Simulation summary

Crystal	Symmetry	Functional	Remark	Result
HgS2Sn	P4mm, tetragonal	rev-vdW-DF2	doubtful	cell volume V 98.84 Å³; number of atoms in the cell 4; volume per atom 24.71 Å³
CaNiO3	Cmcm	r2SCAN	-	conventional cell volume 199.0 Å³; number of formula units Z 4
Cr5V	Cmmm, orthorhombic	PBEsol	-	volume of the conventional unit cell (Z = 2) 136.7 Å³
Nd2NiO4	I4/mmm, tetragonal	PBE	not the ground state	unit cell volume 178.7 Å³; number of atoms in the cell 14
Ge4PbSi2Sn	I-4, tetragonal	LAK	-	unit-cell volume (16 atoms) 425.9 Å³; volume per atom 26.62 Å³
Sr2Au3Ge	R-3m	r2SCAN-L	-	volume of the unit cell (hexagonal axes, Z = 3) 416.9 Å³; volume per atom 23.16 Å³
Sc2SiTe	R-3m, rhombohedral	r2SCAN	-	unit cell volume (hexagonal axes) 277.9 Å³; number of atoms in the cell 12
Ba2Mg6PdZn	Fm-3m, cubic	r2SCAN	-	unit cell volume 1130 Å³; number of formula units Z 4
S2Se2V5	C2/m, monoclinic	r2SCAN	-	unit cell volume 267.8 Å³; number of formula units Z 2
Pb5SnTe6	P-3m1, trigonal	r2SCAN	-	volume of the conventional unit cell 413.8 Å³; number of atoms in the cell 12
AlCo3Ti2	Cmmm, orthorhombic	r2SCAN	-	cell volume 152.3 Å³; number of atoms in the cell 12
C2CuMnO6	P2_1/c, monoclinic	r2SCAN+U	-	cell volume V (Z = 2) 197.4 Å³